Computed values

SrCuAs (P6₃/mmc) by r2SCAN meta-GGA → conventional cell volume (Z = 2) 133.9 Å³
PdPt2Ni12 (C2/m) by MACE-MPA-0 (machine-learned potential) → unit cell volume 363.2 Å³, number of formula units Z 2
Pd₂Co₃Pt₂Ni (I4̄m2) by EAM (force field) → unit cell volume (16 atoms) 206.7 Å³
CuO₂ (R3̄m) by r2SCAN+D3(BJ) → volume of the conventional unit cell (hexagonal axes, Z = 3) 87.04 Å³, volume per atom 9.671 Å³